According to MACE-MPA-0 (machine-learned potential), AgCu₃OS (R3m, rhombohedral) (remark: doubtful: it relaxed to a cell whose proportions differ from the given one's by over 8%) has a unit-cell volume (hexagonal axes) of 317.9 Å³, a number of formula units Z of 3 and a volume per atom of 17.66 Å³.